First-principles data

- TaNa3Se3S (Cm): DFT (r2SCAN) volume of the unit cell 496.3 Å³, number of formula units Z 2
- Sc5PBiAs3 (Imm2): DFT (PBEsol) conventional cell volume 414.7 Å³, number of atoms in the cell 20
- SnSSe (Pccm): DFT (LDA) cell volume (12 atoms) 331.8 Å³, volume per atom 27.65 Å³
- ZrGe3O8 (C2/m): DFT (r2SCAN) unit cell volume (Z = 2) 244.8 Å³
- HgCd2Mg2TeSe4 (C2): PET-OMAD-S (machine-learned potential) volume of the unit cell (20 atoms) 573.4 Å³
- In2RbCsSb2Te2 (P-1): r²SCAN+rVV10 unit-cell volume 641.3 Å³, number of atoms in the cell 16
- Co2AlGe2 (cobalt aluminum germanide) (C2/m): DFT (PBEsol) cell volume 132.1 Å³, number of formula units Z 2, volume per atom 13.21 Å³
- antiperovskite Mg3NBi: DFT (LDA) unit cell volume 81.80 Å³, number of atoms in the cell 5
- FeB-type TiSi (Pnma): PET-OMAD-S (machine-learned potential) volume of the conventional unit cell 116.0 Å³, number of atoms in the cell 8
- V5SrAs4O17 (P4): r²SCAN+U volume of the unit cell 380.2 Å³, number of atoms in the cell 27, volume per atom 14.08 Å³
- orthoferrite FeYbO3: revPBE unit-cell volume 227.2 Å³, number of atoms in the cell 20, volume per atom 11.36 Å³
- Ce(CO3)F (P-62c): r²SCAN+U unit cell volume (Z = 6) 428.8 Å³